Within vdW-DF-cx, LiPb2NbO5 in P4mm is found to have a total spin moment of 0.00 μB/formula unit.
Ba2Pd in Pa-3 was studied in r²SCAN, where its net moment equals 0.00 μB/formula unit.
spinel Fe2TiO4 in Fd-3m was studied in r²SCAN (remark: other calculations of this phase find no net moment), where its magnetic moment equals 8.00 μB per formula unit.
TiNbSbO6 in P1 was studied in r²SCAN, where its net moment equals 0.00 μB per formula unit.
CaMnSbO7 in P-3 was studied in r²SCAN+U+rVV10, where its total spin moment equals 0.00 μB/formula unit.
InGa2N3 in Cm was studied in r²SCAN+rVV10, where its magnetic moment per formula unit equals 0.00 μB.
Cr2CN in P-3m1 was studied in GGA-PBE (remark: another spin order may be lower), where its total spin moment per formula unit equals 0.98 μB.
Within r²SCAN, Ti2Cu3Al in Cmmm (remark: another spin order may be lower) is found to have a magnetic moment per formula unit of 1.68 μB.